Simulation summary

SrLuCuS3 (Cmcm), S vacancy, site 8f at 0 0.37 0.56, in the growth that favours it most by r²SCAN with HSE06 band edges (remark: further charges may be stable) -> ΔH_f (E_F = E_VBM + E_g/2) 2.66 eV